Calculations on Zn2CdMgS4 (Pc) with r2SCAN yield a unit cell volume of 347.0 Å³ and a number of formula units Z of 2.
With r2SCAN, we obtain for Al3W4B4 (Immm) a unit cell volume of 249.0 Å³ and a number of atoms in the cell of 22.
With r2SCAN, we obtain for Ce2UTaN6 (P21/c) a unit cell volume of 273.0 Å³, a number of formula units Z of 2 and a volume per atom of 13.65 Å³.
Calculations on SnCu2La2 (Immm) with PBEsol yield a unit cell volume (10 atoms) of 228.2 Å³.
With PBE, we obtain for In2Ir5MnB2 (P4/mbm) a unit cell volume (Z = 2) of 278.4 Å³ and a volume per atom of 13.92 Å³.
With r²SCAN+rVV10, we obtain for Tl5ScO4 (P2/c) a unit cell volume (Z = 2) of 400.4 Å³ and a volume per atom of 20.02 Å³.
With MACE-MPA-0 (machine-learned potential), we obtain for dolomite-type BaB2SnO6 a unit cell volume (hexagonal axes, 30 atoms) of 401.2 Å³.
Calculations on TiNi3S5 (P3m1) with PBE yield a unit cell volume (9 atoms) of 158.4 Å³.
Calculations on Zr3Ge3N8 (C2) with r2SCAN yield a unit cell volume (28 atoms) of 357.8 Å³.
Calculations on ThCu2SrS4 (Pc) with r2SCAN yield a unit cell volume of 327.8 Å³ and a number of atoms in the cell of 16.
Calculations on Li2YSiN3 (C2/m) with r2SCAN yield a unit cell volume (Z = 4) of 326.2 Å³.
Calculations on Pu3Np2UN6 (C2/m) with r2SCAN yield a unit cell volume of 363.4 Å³ and a number of atoms in the cell of 24.
With r2SCAN, we obtain for NaAuO2 (sodium aurate) (Cmcm) a unit cell volume (Z = 4) of 233.6 Å³.
With r²SCAN+U, we obtain for Li2Co2P3O11 (P1) a unit cell volume of 221.2 Å³, a number of atoms in the cell of 18 and a volume per atom of 12.29 Å³.
With r²SCAN+rVV10, we obtain for Bi5Sr8As (I-4) a unit cell volume of 997.6 Å³ and a number of formula units Z of 2.
With PBEsol, we obtain for hcp elemental ruthenium (P63/mmc) a unit cell volume (2 atoms) of 26.60 Å³.
Calculations on ordered Sc0.8In0.2N (Immm) with PBEsol yield a unit cell volume of 229.6 Å³ and a number of atoms in the cell of 20.
Calculations on Rh6LuLaB4 (P6/mmm) with r2SCAN yield a unit cell volume of 159.4 Å³ and a number of atoms in the cell of 12.
Calculations on Be4PdZn (F-43m) with PW91 yield a unit cell volume (24 atoms) of 237.7 Å³ and a volume per atom of 9.906 Å³.
Calculations on ordered Si0.5Ge0.25Sn0.25 (P3m1) with PBE yield a unit cell volume of 99.57 Å³, a number of atoms in the cell of 4 and a volume per atom of 24.89 Å³.
With HSE06, we obtain for Cs3OI (Pm-3m) a unit cell volume of 204.4 Å³ and a number of formula units Z of 1.
Calculations on Re2SCl12 (P21/m) with r²SCAN+rVV10 yield a unit cell volume of 744.6 Å³, a number of formula units Z of 2 and a volume per atom of 24.82 Å³.
Calculations on Cr2Ta2C3 (C2/m) with PBEsol yield a unit cell volume of 149.1 Å³ and a number of atoms in the cell of 14.
Calculations on Tl2SbBi (I-42d) with LDA yield a unit cell volume of 588.1 Å³ and a number of atoms in the cell of 16.